Calculated properties

We ran DFT-LDA on As3 Ga6 N1 P2 (No. 8) and found that its cell volume V is 457.4 Å³ and its number of atoms in the cell is 24.
When Hf3 Sn1 (No. 63) is calculated with DFT (r2SCAN), the cell volume V is 342.4 Å³ and the number of atoms in the cell is 16.
We ran hybrid DFT (HSE06) on CuCdAlSe3 (Cm) and found that its cell volume V is 288.3 Å³ and its number of formula units Z is 2.
When FeNiB (Ima2) is calculated with DFT (PBEsol), the cell volume V is 103.7 Å³ and the number of atoms in the cell is 12.
When In1 O2 Rb1 (No. 166) is calculated with r²SCANh, the cell volume V (hexagonal axes, Z = 3) is 184.3 Å³.
We ran DFT (r2SCAN) on Ca2 Mn3 O8 (No. 12) (remark: not the ground state) and found that its cell volume V (Z = 2) is 298.1 Å³.
When vacancy-ordered double perovskite Rb2TeCl6 (Fm-3m) is calculated with PET-OMAD-S (machine-learned potential), the cell volume V (36 atoms) is 1066 Å³.
We ran r²SCAN+rVV10 on Ir1 O7 Ru2 (No. 14) and found that its cell volume V (Z = 4) is 418.4 Å³ and its volume per atom is 10.46 Å³.
We ran DFT (r2SCAN) on Mg1 Sr2 Zn1 (No. 123) and found that its cell volume V is 131.7 Å³ and its number of atoms in the cell is 4.
When Ta5Nb3Co8 (Cm) is calculated with MACE-MPA-0 (machine-learned potential), the cell volume V is 457.9 Å³ and the number of formula units Z is 2.
When Ga2 Sb1 Sc5 (No. 140) is calculated with DFT (r2SCAN), the cell volume V is 687.4 Å³ and the number of atoms in the cell is 32.
We ran SG4 on In1 Pd1 Sb1 (No. 69) and found that its cell volume V is 491.1 Å³, its number of atoms in the cell is 24 and its volume per atom is 20.46 Å³.